Calculated properties

chalcopyrite GaCuSe2 by GGA-PBEsol → unit-cell volume (Z = 4) 344.3 Å³, volume per atom 21.52 Å³
V4HgO10 (C2/m) by PBE+U → unit-cell volume 837.6 Å³, number of atoms in the cell 60
A15 W3Si by HSE → unit-cell volume 117.9 Å³, number of formula units Z 2
Al2PSb (No. 156) by optB88-vdW → unit-cell volume 100.6 Å³, number of formula units Z 1
Ru2VSi (No. 123) by r²SCAN → unit-cell volume (Z = 1) 51.09 Å³
NiPt (Pm-3m) by SevenNet-0 (machine-learned potential) → unit-cell volume 26.58 Å³, number of formula units Z 1
spinel Al2CdS4 by optB88-vdW → unit-cell volume 1117 Å³, number of formula units Z 8
HgIn2S4 (Fd-3m) by r2SCAN+D3 → unit-cell volume 1291 Å³, number of atoms in the cell 56, volume per atom 23.06 Å³
LaTlI (No. 166) by HSE06+D3 → unit-cell volume (hexagonal axes) 629.3 Å³, number of formula units Z 6, volume per atom 34.96 Å³
CuAl (P4/mmm) by BEEF-vdW → unit-cell volume (2 atoms) 27.28 Å³
RbCl5 (Fmm2) by r2SCAN+rVV10 → unit-cell volume (24 atoms) 745.2 Å³
NiPd2Hf (No. 139) by PET-OMat-S (machine-learned potential) → unit-cell volume 121.6 Å³, number of atoms in the cell 8
NaLiGe4N6 (Cm) by r²SCAN → unit-cell volume 284.5 Å³, number of formula units Z 2
CuAgYMg (No. 216) by GGA-PBEsol → unit-cell volume (Z = 4) 306.4 Å³
Sn3SrSe4 (No. 166) by r2SCAN+rVV10 → unit-cell volume (hexagonal axes, Z = 3) 672.2 Å³
ordered W0.5Mo0.5S1.75Se0.25 (No. 156) by PET-OMat-S+D3(BJ) (machine-learned potential) → unit-cell volume 214.0 Å³, number of atoms in the cell 12
PtSSe (P-3m1) by rev-vdW-DF2 → unit-cell volume 116.8 Å³, number of atoms in the cell 6
ordered Si0.5Ge0.5 (No. 25) by GGA-PBEsol → unit-cell volume (12 atoms) 257.4 Å³, volume per atom 21.45 Å³
ZrBaSe3 (No. 62) by GGA-PBEsol → unit-cell volume (Z = 4) 528.3 Å³
AlInYN3 (No. 8) by r²SCAN → unit-cell volume 344.4 Å³, number of formula units Z 4
PbS (No. 194) by SCAN → unit-cell volume (4 atoms) 128.3 Å³, volume per atom 32.09 Å³
AlAuS2 (No. 122) by GGA-PBEsol → unit-cell volume 326.6 Å³, number of atoms in the cell 16
Ni2ScGe2 (I4/mmm) by GGA-PBEsol → unit-cell volume 146.4 Å³, number of atoms in the cell 10
RhBa12Na15As16 (No. 1) by r2SCAN+rVV10 → unit-cell volume 1195 Å³, number of atoms in the cell 44
RbAu2As (Cmcm) by PET-MAD-S 1.6+D3(BJ) (machine-learned potential) → unit-cell volume 476.8 Å³, number of atoms in the cell 16
BiBa2I (No. 166) by SevenNet-l3i5 (machine-learned potential) (remark: doubtful: it relaxed to a cell whose proportions differ from the given one's by over 8%) → unit-cell volume (hexagonal axes, 12 atoms) 563.1 Å³
ordered Cd0.5Zn0.5Te (No. 156) by r²SCAN → unit-cell volume (16 atoms) 510.5 Å³
Ag8Cu (R-3) by GGA-PBEsol → unit-cell volume (hexagonal axes) 435.2 Å³, number of atoms in the cell 27
LaLi3As2 (No. 164) by r2SCAN+D3(BJ) → unit-cell volume (6 atoms) 113.4 Å³
CeB6 (No. 221) by PET-OMat-S (machine-learned potential) → unit-cell volume 69.96 Å³, number of formula units Z 1
PaGdTe4 (No. 44) by r2SCAN+rVV10 → unit-cell volume (12 atoms) 364.8 Å³
MnSr2SbO6 (No. 87) by r²SCAN → unit-cell volume (Z = 2) 249.4 Å³